DFT results

With a search for hops corrected in HSE06 (with a learned potential, which alone relaxed some or all structures), we obtain for triclinic MoZr2O6 (P-1) a hydrogen interstitial migration energy along the most favorable pathway (HSE06) of 0.929 eV.